* SnCuLa3Se7 (space group P63): r²SCAN fixed-lattice el-ph contribution to dE_g/dT at room temperature -0.70 meV/K, zero-point vibrational correction to the bandgap without lattice expansion -112 meV, phonon-induced band gap shift at room temperature (fixed lattice, including zero-point motion) -262 meV